* magnesium zirconium oxide MgZrO3 (R3c, No. 161), ion: Cu, by: interstitial, directions: 1: a search for hops corrected in HSE06 (with a learned potential, which alone relaxed some or all structures) lowest barrier to long-range interstitial Cu migration with the HSE06 hybrid functional 1.46 eV